Task: estimate the PBEsol+DMFT result for TiCu2Ga (space group Fm-3m).
Answer: linear specific heat coefficient γ 4.508 mJ/(mol K²)

Task: estimate the PBEsol+DMFT result for α-TiAu (+1.6% strain along the [001] axis, no transverse cell relaxation).
Answer: linear specific heat coefficient γ 2.980 mJ/(mol K²)

Q: What does PBEsol+DMFT give for MnCo5Sb (space group No. 123)?
A: The linear specific heat coefficient γ is 42.700 mJ/(mol K²).

Task: estimate the PBEsol+DMFT result for Li2PdGa (space group F-43m).
Answer: linear specific heat coefficient γ 3.292 mJ/(mol K²)

Q: What does PBEsol+DMFT give for the MgZr3Co2 (110) surface (space group No. 123) (4.3 Å thick layer)?
A: The linear specific heat coefficient γ is 16.758 mJ/(mol K²).

Q: What does PBEsol+DMFT give for ZrCo6P4 (space group No. 187) (under biaxial strain of +2.4% in the (10-10) plane)?
A: The linear specific heat coefficient γ is 26.91 mJ/(mol K²).

Q: What does PBEsol+DMFT give for CoPt2Cu5 (space group No. 139)?
A: The linear specific heat coefficient γ is 53.008 mJ/(mol K²).

Task: estimate the PBEsol+DMFT result for CrMoAs2 (space group Pmc21).
Answer: linear specific heat coefficient γ 15.720 mJ/(mol K²)

Task: estimate the PBEsol+DMFT result for Cu6SeS3Cl4 (space group No. 146).
Answer: linear specific heat coefficient γ 22.09 mJ/(mol K²)

Q: What does PBEsol+DMFT give for Ti3V2N4 (space group No. 12) (at 4 GPa)?
A: The linear specific heat coefficient γ is 5.625 mJ/(mol K²).

Q: What does PBEsol+DMFT give for Ni3Cu5 (space group Cmmm)?
A: The linear specific heat coefficient γ is 22.464 mJ/(mol K²).

Task: estimate the PBEsol+DMFT result for LaFeCN (space group No. 129).
Answer: linear specific heat coefficient γ 4.928 mJ/(mol K²)

Task: estimate the PBEsol+DMFT result for L12 PtNi3 ((110) plane strained biaxially by +2%, remaining dimensions unchanged).
Answer: linear specific heat coefficient γ 47.64 mJ/(mol K²)

Q: What does PBEsol+DMFT give for Ba2CuSe3 (space group Immm)?
A: The linear specific heat coefficient γ is 1.962 mJ/(mol K²).

Task: estimate the PBEsol+DMFT result for ZrVW2 (space group No. 123).
Answer: linear specific heat coefficient γ 12.152 mJ/(mol K²)

Task: estimate the PBEsol+DMFT result for ZnLaRu2Ge2 (space group No. 99).
Answer: linear specific heat coefficient γ 5.832 mJ/(mol K²)

Q: What does PBEsol+DMFT give for WCr3 (space group No. 225)?
A: The linear specific heat coefficient γ is 7.724 mJ/(mol K²).

Q: What does PBEsol+DMFT give for the Co7Ge3 (100) surface (space group No. 12) (12.0 Å thick layer)?
A: The linear specific heat coefficient γ is 102.8 mJ/(mol K²).

Task: estimate the PBEsol+DMFT result for Co2Pt7 (space group No. 69).
Answer: linear specific heat coefficient γ 138.24 mJ/(mol K²)

Q: What does PBEsol+DMFT give for CaLaRu2Sn2 (space group No. 99)?
A: The linear specific heat coefficient γ is 9.414 mJ/(mol K²).

Task: estimate the PBEsol+DMFT result for Co2Al2Ge (space group No. 164).
Answer: linear specific heat coefficient γ 9.040 mJ/(mol K²)

Q: What does PBEsol+DMFT give for Co2Al2SiGe (space group No. 74)?
A: The linear specific heat coefficient γ is 10.866 mJ/(mol K²).

Task: estimate the PBEsol+DMFT result for MgTi2O4 spinel (space group No. 227) (under biaxial strain of +2% in the (110) plane).
Answer: linear specific heat coefficient γ 24.080 mJ/(mol K²)

Task: estimate the PBEsol+DMFT result for Ta3Fe2 (space group I4/mmm).
Answer: linear specific heat coefficient γ 80.90 mJ/(mol K²)

Q: What does PBEsol+DMFT give for Mn3Co2 (space group No. 15)?
A: The linear specific heat coefficient γ is 25.970 mJ/(mol K²).

Q: What does PBEsol+DMFT give for Rh3Ni5 (space group No. 65)?
A: The linear specific heat coefficient γ is 56.600 mJ/(mol K²).

Q: What does PBEsol+DMFT give for V4ZrS10 (space group No. 164) (same cell size and shape as Hf4ZrS10)?
A: The linear specific heat coefficient γ is 203.4 mJ/(mol K²).

Q: What does PBEsol+DMFT give for MnCr2B4 (space group Immm)?
A: The linear specific heat coefficient γ is 34.923 mJ/(mol K²).

Q: What does PBEsol+DMFT give for TiPtHg (space group No. 129)?
A: The linear specific heat coefficient γ is 8.304 mJ/(mol K²).

Task: estimate the PBEsol+DMFT result for NiSnSb (space group No. 31).
Answer: linear specific heat coefficient γ 2.508 mJ/(mol K²)

Q: What does PBEsol+DMFT give for MgPdGa (space group No. 187)?
A: The linear specific heat coefficient γ is 2.022 mJ/(mol K²).

Task: estimate the PBEsol+DMFT result for BaCaNi (space group No. 11) (+2% [100] uniaxial strain).
Answer: linear specific heat coefficient γ 3.996 mJ/(mol K²)